compound & space group & system & functional & remark & result \\
\hline
GaAtCl & #12 & - & r²SCAN+rVV10 & - & average Bader volume per Ga atom 18.1 Å³; average Bader volume per At atom 50.8 Å³; average Bader volume per Cl atom 34.9 Å³ \\
Rb$_{2}$IBr & #166 & - & r²SCAN+rVV10 & - & atomic volume 44.2 Å³ per atom \\
Fe$_{75}$P$_{15}$C$_{10}$ metallic glass & - & - & DFT-r2SCAN & a learned potential made the glass & harmonic heat capacity at 500 K 0.496 J/g·K; harmonic heat capacity at 600 K 0.504 J/g·K \\
InGaAlAs$_{3}$ & #8 & - & PET-OMAD-S+D3(BJ) (machine-learned potential) & - & atomic volume 23.7 Å³ per atom \\
titanite-type CaAlSiO$_{4}$F & - & - & DFT-r2SCAN & - & F 2p PDOS per atom integrated over occupied states 5.7; barycentre of the filled part of the F 2p band referenced to the valence band edge E$_{v}$ -5.25 eV \\
a-Si$_{0.73}$Sc$_{0.19}$Ti$_{0.08}$O$_{1.739}$N$_{0.111}$ & - & - & DFT-r2SCAN & a learned potential made the glass & formation energy per atom (ΔE$_{f}$) -2.932 eV atom⁻¹ \\
Fr$_{3}$Mn$_{2}$I$_{8}$ & #166 & - & r²SCAN+U+rVV10 & - & Mn local moment 4.39 Bohr magnetons \\
Sc5ZrAu6 & Immm & - & DFT-r2SCAN & - & mean Bader charge on scandium atoms 1.64 e; mean Bader charge on zirconium atoms 1.38 e; mean Bader charge on gold atoms -1.60 e \\
Y6Rh5Pd & Cmmm & - & DFT-r2SCAN & - & mean Bader charge on yttrium atoms 1.62 e; mean Bader charge on rhodium atoms -1.65 e; mean Bader charge on palladium atoms -1.45 e \\
Sc6RuAs2 & P-62m & - & DFT-r2SCAN & - & ε″ (interband, 3 eV) 14; ε″ (interband, 5 eV) 7.7 \\
VHf$_{2}$S$_{2}$Se$_{4}$ & #5 & with the lattice vectors of SnHf$_{2}$S$_{2}$Se$_{4}$ & r²SCAN+rVV10 & - & frequency of the lowest Γ-point optical mode (negative values denote imaginary frequencies) -66.19 cm⁻¹ \\
MgAg$_{2}$SnTe$_{4}$ & #82 & -1.2% axial strain in the [100] direction & MGGAC & - & theoretical E$_{g}$^dir 1.365 eV \\
TaNb$_{2}$Mo & #216 & - & DFT-r2SCAN & - & unscreened plasma energy of the conduction electrons 8.42 eV; lowest plasmon energy ħω_pl 11.01 eV; plasmonic FOM (−Re ε/Im ε) at 633 nm 0.14; solar-weighted absorptance of an optically thick sample 32 %; luminous transmittance of a 10 nm thick film 21 %; average interband ε₂ between 800 and 2500 nm 19 \\
orthorhombic PrPd₂Ga & Pnma & - & DFT-r2SCAN & metallic, and in good metals electrons carry most of the heat & K/G 3.16; longitudinal sound velocity 4.10 km/s; speed of sound (transverse waves) 1.93 km/s; Debye sound velocity v$_{D}$ 2.17 km/s; Debye temperature θ$_{D}$ 241 K; minimum lattice thermal conductivity κ$_{min}$ 0.61 W/m·K \\
MnRuPdGa & F-43m & - & DFT-r2SCAN & - & unscreened plasma energy of the conduction electrons 3.37 eV; lowest plasmon energy ħω_pl 14.03 eV; solar-weighted absorptance of an optically thick sample 46 %; luminous transmittance of a 10 nm thick film 21 %; average interband ε₂ between 800 and 2500 nm 34 \\
CdFe$_{2}$Br$_{8}$ & #12 & - & r²SCAN+U+rVV10 & - & average Bader volume per Cd atom 17.0 Å³; average Bader volume per Fe atom 12.3 Å³; average Bader volume per Br atom 37.2 Å³ \\